RbP3O8 (P1)
functional: DD-r2SCANH with spin-orbit coupling
bandgap difference (lowest direct − fundamental, DD-r2SCANH): 0.02 eV